Computed values

Au2Si (Cmcm)
functional: PET-MAD-S 1.6 (machine-learned potential)
conventional cell volume: 231.5 Å³
number of formula units Z: 4

monoclinic Cu₂O (#12)
functional: r²SCAN+U+rVV10
cell volume: 915.8 Å³
number of atoms in the cell: 72